Computed values

C12H16CdK2N12O16 (C2/m, No. 12) / r2SCAN+rVV10 / calculated bandgap energy: 5.05 eV
Al4InN2P3 (R3m, No. 160), +3% biaxial (10-10) strain at constant perpendicular cell length / HISS+SOC / calculated bandgap energy: 0.74 eV
Pt2CdK2O6 (C2/m, No. 12) / HSE06 hybrid DFT / calculated bandgap energy: 3.18 eV
Cd2MgSe3 (Cmc21, No. 36), biaxially strained by -2% in the (001) plane / HSE06 hybrid DFT / calculated bandgap energy: 2.20 eV
CaCsPSe4 (P21/m, No. 11) / r2SCAN+rVV10 / calculated bandgap energy: 1.98 eV
Au2Cs3Br11 (P21/c, No. 14) / HSE06 hybrid DFT / calculated bandgap energy: 2.19 eV
Cd2Hg2MgTe5 (I-4m2, No. 119) / r2SCAN+rVV10 / calculated bandgap energy: 0.66 eV
La6As5P (C2/m) / HSE06 hybrid DFT / calculated bandgap energy: 0.00 eV